DFT results

S2Si2Te (space group Cc); AMSET without the carriers' screening of phonons (r²SCAN's bands fitted to HSE06's, with spin-orbit coupling); mobility of holes at 600 K by AMSET 5 cm²/(V s); peak power factor with holes at 600 K by AMSET 6.7 μW/(cm K²); Seebeck coefficient with 10¹⁹ holes per cm³ at 600 K by AMSET 471 μV/K; peak figure of merit with holes at 600 K for an assumed lattice 0.31; mobility of holes at 600 K by AMSET along the second-best axis 6 cm²/(V s); rate at which polar phonons scatter holes in the pure crystal at 600 K 217.4 per ps
GeO4W (space group P213), temperature: 600, bands: hse06, carriers: holes, doping: 19; AMSET without the carriers' screening of phonons (r²SCAN's bands fitted to HSE06's, with spin-orbit coupling); mobility of holes at 600 K by AMSET 0.0 cm²/(V s); mobility of holes at 600 K by AMSET along the second-best axis 0.0 cm²/(V s); share of polar phonons in the pure crystal's scattering of holes at 600 K 96 %; rate at which polar phonons scatter holes in the pure crystal at 600 K 1133.9 per ps; mobility with 10¹⁹ holes per cm³ at 600 K by AMSET 0.0 cm²/(V s); conductivity with 10¹⁹ holes per cm³ at 600 K by AMSET 0.00 S/cm
skutterudite Sn3Ir2S3 (space group R-3); AMSET without the carriers' screening of phonons (r²SCAN's bands fitted to HSE06's, with spin-orbit coupling); mobility of holes at 600 K by AMSET 144 cm²/(V s); peak power factor with holes at 600 K by AMSET 8.0 μW/(cm K²); Seebeck coefficient with 10¹⁹ holes per cm³ at 600 K by AMSET 202 μV/K; peak figure of merit with holes at 600 K for an assumed lattice 0.37; mobility of holes at 600 K by AMSET along the second-best axis 143 cm²/(V s); rate at which polar phonons scatter holes in the pure crystal at 600 K 48.3 per ps
Al5CuS8 (space group F-43m); AMSET without the carriers' screening of phonons (r²SCAN's bands fitted to HSE06's, with spin-orbit coupling); mobility of holes at 600 K by AMSET 4 cm²/(V s); peak power factor with holes at 600 K by AMSET 13.8 μW/(cm K²); Seebeck coefficient with 10¹⁹ holes per cm³ at 600 K by AMSET 565 μV/K; peak figure of merit with holes at 600 K for an assumed lattice 0.64; mobility of holes at 600 K by AMSET along the second-best axis 4 cm²/(V s); rate at which polar phonons scatter holes in the pure crystal at 600 K 234.5 per ps